Computed values

tetragonal TaNb₂B₂ [P4/mbm]
functional: DFT-r2SCAN
interband ε2 (3 eV): 16
interband ε2 (5 eV): 12

monoclinic SiTe₂F₅ [C2/m]
functional: DFT (LDA)
density of states within about 0.2 eV of the Fermi level: 0.222 states/eV per atom